Computed values

HSE06+D3 run on RhBr3 (space group C2/m), P = 2 GPa finished: calculated smallest direct gap = 2.601 eV
HSE06@PBE run on LaLuO3 (space group P3m1), +1.5% uniaxial strain along [11-20], other dimensions held finished: calculated smallest direct gap = 6.167 eV [expt.: unstrained LaLuO3 (perovskite, Pnma): optical gap 5.6 eV]